Simulation summary

orthorhombic ZnSiN2 (Pna21) by PET-OMAD-S (machine-learned potential) → V/N 10 Å3/atom
tetragonal GeO$_{2}$(110)/B$_{6}$As(10$\bar{1}$1) by r2SCAN+rVV10 → work per unit area to separate the interface into two free surfaces 1.78 J m-2, shortest film–substrate distance 1.43 Å, interface dipole 0.676 eV
Ag$_{2}$Ta$_{4}$O$_{11}$ (R$\bar{3}$c, #167), strontium-on-silver substitution ($\mathrm{Sr_{Ag}}$) by HSE06 (remark: further charges may be stable) → trap level E$_{t}$ − E$_{v}$ (+1/0) 4.13 eV, trap depth E$_{c}$ − E$_{t}$ (+1/0) 0.00 eV
CrRh$_{2}$Pd (R$\bar{3}$m, #166) by r2SCAN → ρ × λ (worst axis) 22.8 ×10⁻¹⁶ Ω m²
CsZnTlH$_{4}$ (I4mm, #107) by PET-MAD-S 1.6 (machine-learned potential) → lowest q = 0 optical phonon frequency ν$_{opt}$ (minus sign if imaginary) -481.0 1/cm
LiTlZnSe2 (C2/m) by r2SCAN → energy above the convex hull 24 meV atom⁻¹, energy of cohesion 2.92 eV atom⁻¹, mass density 5.98 g/cm^3, formation energy E$_{f}$ calculated with spin–orbit coupling (SOC) -0.851 eV atom⁻¹
CaZr$_{2}$Pt$_{2}$ (I4/mmm, #139) by r2SCAN → reflectance dip wavelength 620 nm, reflectivity at the dip wavelength 39 %
C15 LaRh$_{2}$ (Fd$\bar{3}$m, #227) by MACE-MPA-0 (machine-learned potential) → lowest q = 0 optical phonon frequency ν$_{opt}$ (minus sign if imaginary) 76.29 1/cm
As$_{2}$Te$_{5}$ (C2/m, #12) by rVV10 → V/N 33 Å3/atom
IrCu$_{7}$ (Fm$\bar{3}$m, #225) by r2SCAN → elastic constant C$_{11}$ 227 GPa, elastic constant C$_{12}$ 166 GPa, elastic constant C$_{44}$ 98.6 GPa
Sr2ZnPtO6 (C2/m) by r2SCAN → magnetic moment 0.2 μB/atom
Sc$_{3}$In$_{2}$Ga$_{2}$N$_{7}$ (R3m, #160) by r2SCAN → computed VBM–CBM gap 2.1 eV